Computed values

compound & space group & case & experiment & theory & remark & result \\
\hline
CMo$_2$N$_2$Ta & P3m1 & - & - & r2SCAN meta-GGA & - & room-temperature resistivity 34 uOhm cm \\
zinc-blende BP & F-43m & - & electron mass = 0.67 m_e (zincblende, 300 K) & PW91 & - & conduction-band effective mass 0.31 m_e \\
Cl$_6$LiMoRb$_2$ & R3 & - & - & r2SCAN meta-GGA & - & density 3.08 g/cm^3; energy above the lowest-energy combination of other phases 6 meV per atom; energy of cohesion 3.49 eV/atom \\
BaYCuTe3 & Cmcm & - & - & HSE06 hybrid DFT & - & calculated minimum direct band gap 1.51 eV \\
GaSc3N4 & R-3m & - & - & DFT (PBEsol) & - & lowest zone-centre optic mode frequency (negative when imaginary) 106.0 1/cm; isotropic average of the lattice thermal conductivity tensor at 300 K 10.31 W/(m K); κ$_{ph}$(300 K) perpendicular to the c axis 12.72 W/(m K); κ$_{ph}$ ∥ c at 300 K 5.478 W/(m K); lattice thermal conductivity (κ$_{xx}$ + κ$_{yy}$ + κ$_{zz}$)/3 at 300 K with one isotope per element 10.34 W/(m K) \\
Bi$_2$KO$_6$Sr & P2$_1$/m & point defect Vac$_\text{O}$[0], O-rich & - & r2SCAN meta-GGA & - & defect formation energy 1.3 eV \\
1T-HfS$_2$ & P-3m1 & ultrathin sheet, 1L nanosheet & - & r²SCAN+D3(BJ) & - & cleaving energy 0.3 J/m² \\
L21 AlCu$_2$Zr & - & - & - & PBEsol with the coupling to phonons & - & Sommerfeld constant γ 4.22 mJ/(mol K²) \\
ordered AlAs$_{0.5}$Sb$_{0.5}$ & P-4m2 & at a pressure of 2 GPa & - & RPBE & - & conduction-band effective mass 0.17 m_e \\
ordered Hg$_{0.5}$Cd$_{0.5}$O & C2/m & - & - & r²SCAN+D4, averaged at 300 K & - & avg. m$_h$* 1.31 m_e \\
BiLi$_2$Rh & F-43m & wavelength: 633, thickness: 10 & - & DFT (PBEsol) & - & CIELAB a* -10; b* (yellowness/blueness) 35; chroma C* 37; total solar absorptance of a smooth, flat surface 40 %; visible light transmittance of a film 10 nm thick 49 %; photon-energy span of the hyperbolic band 0.00 eV \\
B$_5$BeGdW$_2$ & P6$_3$/mmc & - & - & r2SCAN meta-GGA & - & density 10.99 g/cm^3; energy above the lowest-energy combination of other phases 144 meV per atom; energy of cohesion 6.46 eV/atom; electronic density of states at the Fermi level N(E$_F$) 0.24 per eV per atom \\
K$_3$O$_{10}$Sc$_3$Zr$_2$ & Ama2 & - & - & r²SCAN+rVV10 & - & average volume per atom 15 Å³/atom \\
MnS$_4$V$_2$ & C2/m & - & - & r2SCAN meta-GGA & - & calculated VBM–CBM gap 0.5 eV \\
rock salt CHf & - & uniaxial ε_[001] = +3%, ε$_⊥$ = 0 & - & DFT (PBEsol) & - & ρλ figure of merit for c-axis transport 25.26 10⁻¹⁶ Ω m²; strain-induced change in total energy 16.47 meV per atom; tension-positive uniaxial stress 13.67 GPa \\
C$_2$CsN$_3$ & P1 & - & - & HSE06 hybrid DFT & - & calculated VBM–CBM gap 3.9 eV \\
LiBC & P63/mmc & +1% uniaxial strain along [1-100] & - & DFT (PBEsol) & - & B$_0$ 151 GPa \\
KNb2ReSe6 & P-6 & - & - & r²SCAN+rVV10 & - & heat of formation -1.0 eV/atom \\
B$_2$GaN$_2$P & P3m1 & - & - & DFT (PBEsol) & doubtful & static relative permittivity 11 \\
MgGeN2 & R-3m & -1.5% biaxial strain in the (0001) plane & - & GLLB-SC & - & directional harmonic mean hole mass ⟨1/m$_h$*⟩⁻¹ 0.746 m_e \\
ordered SnPbPBr$_{0.5}$Cl$_{0.5}$ & P2/m & - & - & DFT (PBE) & - & average volume per atom 28 Å³/atom \\
Li$_3$Pt$_2$ & R-3m & - & - & r2SCAN meta-GGA & - & density 9.45 g/cm^3; energy above the lowest-energy combination of other phases 98 meV per atom; energy of cohesion 3.71 eV/atom; electronic density of states at the Fermi level N(E$_F$) 0.31 per eV per atom \\
GaO$_3$Tm & P-3c1 & - & - & r2SCAN meta-GGA & - & density 8.04 g/cm^3; energy above the lowest-energy combination of other phases 18 meV per atom \\
AuHf$_2$ & I4/mmm & - & a = 3.231, c = 11.606 Å (C11b) & DFT (PBEsol) & - & density 15.46 g/cm^3; average nearest-neighbor distance 2.941 Å; a 3.210 Å; c-axis lattice parameter 11.55 Å; ⟨d$_{NN}$⟩ (Au site, 12-fold coordination) 3.031 Å \\
PtS & P4$_2$/mmc & -3% (001) biaxial strain & - & DFT (PBEsol) & - & lowest zone-centre optic mode frequency (negative when imaginary) 106.0 1/cm \\
Cs$_2$NaS & P4/nmm & - & - & r2SCAN meta-GGA & - & density 2.87 g/cm^3; energy above the lowest-energy combination of other phases 66 meV per atom; energy of cohesion 2.25 eV/atom; electronic density of states at the Fermi level N(E$_F$) 0.31 per eV per atom \\
BeF$_4$Zn & Cmcm & - & - & r2SCAN meta-GGA & - & Fröhlich polaron coupling constant α$_e$ of conduction-band electrons 3.86; E$_b$ of the large electron polaron 228.8 meV; Fröhlich coupling constant for holes 8.44; average LO phonon energy 56 meV; high-frequency dielectric constant ε$_∞$ used in the polaron model 2.11; total (electronic + ionic) dielectric constant used for polaron modeling 6.2 \\
Al$_3$GaRu$_3$Zn & P4mm & - & - & r2SCAN meta-GGA & - & magnetic moment per atom 0.0 μB per atom \\
Co$_9$Cu$_2$Ni$_6$Y$_2$ & R-3m & double counting: fixed, kelvin: 600 & - & PBEsol+DMFT at 600 K with a fixed double counting & - & share of the density of states projected onto magnetic ions at the poorer gap edge in dynamical mean-field theory (0 if there is no gap or a wide band sets it) 0.0 % \\
BeS$_2$Zn & P3m1 & +3% (0001) biaxial strain & - & HSE06@PBE & - & calculated VBM–CBM gap 4.4 eV \\
ordered Mg$_{0.5}$Zn$_{0.5}$O & I4$_1$/amd & - & - & DFT (PBEsol) & doubtful & directional harmonic mean hole mass ⟨1/m$_h$*⟩⁻¹ 0.821 m_e \\
Ru$_2$Si$_2$Y & I4/mmm & at the lattice parameters of LaRu$_2$Si$_2$ & - & DFT (PBE) & - & density of states within about 0.2 eV of the Fermi energy 0.524 states/eV per atom \\